## CrSn₁₅Te₁₆ (Im3̄m)
r2SCAN+rVV10 results
magnetic moment: 4.05 μB per formula unit

## ZrMnGe (Pnma)
DFT (PBE) results
magnetic moment: 0.00 μB per formula unit

## LiBaBr₃ (I4/mcm)
r2SCAN+rVV10 results
magnetic moment: 0.00 μB per formula unit

## SbO(PO₄) (C2/c)
DFT (PBEsol) results
magnetic moment: 0.00 μB per formula unit

## α-titanium nitride bromide
r2SCAN+D4 results
magnetic moment: 0.00 μB per formula unit

## LaMgPd (P6̄2m)
r2SCAN+rVV10 results
magnetic moment: 0.00 μB per formula unit

## FrRb(O₂)₂ (C2/m)
DFT (r2SCAN) results
magnetic moment: 2.00 μB per formula unit

## MgHg₂ (Pnma)
DFT (r2SCAN) results
magnetic moment: 0.00 μB per formula unit

## Nb3Ge5 (I4/mcm)
DFT (r2SCAN) results
magnetic moment: 0.00 μB per formula unit

## U₂Ni₂In (P4/mbm)
DFT (PBEsol) results
remark: other calculations of this phase find no net moment
magnetic moment: 2.23 μB per formula unit

## HgSCl (C2/m)
r2SCAN+rVV10 results
magnetic moment: 0.00 μB per formula unit

## manganese dioxide (I4₁/amd)
DFT (LDA) results
remark: not the ground state
magnetic moment: 3.00 μB per formula unit